Computed values

Q: What does SevenNet-0 (machine-learned potential) give for Cu2V (space group P6/mmm, no. 191)?
A: The volume of the unit cell is 36.67 Å³ and the number of formula units Z is 1.

Task: estimate the r2SCAN result for BaIr2Al9 (space group P6/mmm).
Answer: volume of the unit cell 233.2 Å³ and number of atoms in the cell 12

Task: estimate the PET-OMat-S+D3(BJ) (machine-learned potential) result for CsMgNaSe2 (space group P-4m2, no. 115).
Answer: unit cell volume 158.1 Å³ and number of formula units Z 1

Q: What does PBEsol give for AgCo3NbTa (space group R3m, no. 160)?
A: The unit-cell volume (hexagonal axes, Z = 3) is 242.5 Å³.

Q: What does PBE give for Si3TaTi4 (space group I4/mcm, no. 140)?
A: The cell volume V is 499.5 Å³ and the number of atoms in the cell is 32.

Q: What does PET-OMat-S (machine-learned potential) give for NbRhTaTi (space group P4mm, no. 99)?
A: The volume of the conventional unit cell is 66.84 Å³, the number of formula units Z is 1 and the volume per atom is 16.71 Å³.

Q: What does r2SCAN give for KNaTl (space group Cmcm, no. 63)?
A: The cell volume is 430.9 Å³, the number of formula units Z is 4 and the volume per atom is 35.91 Å³.

Q: What does r2SCAN give for Al5LiNi2 (space group I4/mmm, no. 139)?
A: The unit cell volume is 222.6 Å³, the number of atoms in the cell is 16 and the volume per atom is 13.91 Å³.